Computed values

[PBEsol] AgCu2AsTe4 (I-42m): unit-cell volume (16 atoms) = 435.8 Å³, volume per atom = 27.24 Å³
[r2SCAN] Sc2TaGe2 (P4/mbm, no. 127): unit-cell volume = 185.9 Å³, number of formula units Z = 2
[PET-OMat-S (machine-learned potential)] YRu2Ge2 (I4/mmm, no. 139): unit-cell volume = 179.4 Å³, number of atoms in the cell = 10
[PBEsol] double perovskite LiLa2NbO6: unit-cell volume = 253.2 Å³, number of formula units Z = 2
[PBEsol] LaCrTeO6 (P312, no. 149): unit-cell volume (9 atoms) = 119.3 Å³
[SevenNet-l3i5+D3(BJ) (machine-learned potential)] NbSe2Br2 (P-1, no. 2): unit-cell volume = 256.5 Å³, number of atoms in the cell = 10, volume per atom = 25.65 Å³
[LDA] rock-salt columbium carbide: unit-cell volume = 86.12 Å³, number of formula units Z = 4
[r2SCAN] Tc4Fe3Ga2 (P-1, no. 2): unit-cell volume (Z = 2) = 240.3 Å³
[PBEsol] CaYLi2Pb2 (C2/m, no. 12): unit-cell volume (Z = 2) = 291.6 Å³
[PBEsol] TaVS5 (I4mm, no. 107): unit-cell volume (Z = 2) = 435.0 Å³
[r2SCAN+D3(BJ)] Zr3SnSe8 (R-3m): unit-cell volume (hexagonal axes) = 948.7 Å³, number of atoms in the cell = 36
[MACE-MPA-0 (machine-learned potential)] Zr3Ti3CoSeS (P-6): unit-cell volume = 151.4 Å³, number of formula units Z = 1, volume per atom = 16.82 Å³
[PET-OMat-S (machine-learned potential)] BaSr3Cd4In4 (Pm, no. 6): unit-cell volume = 372.8 Å³, number of formula units Z = 1
[r2SCAN] delta-diholmium trisulfide: unit-cell volume (30 atoms) = 702.0 Å³
[PBEsol] AgPd3Zn4 (R-3m, no. 166): unit-cell volume (hexagonal axes) = 344.5 Å³, number of atoms in the cell = 24
[PET-OMAD-S (machine-learned potential)] BeZn2Se3 (I-4m2, no. 119): unit-cell volume = 245.5 Å³, number of formula units Z = 2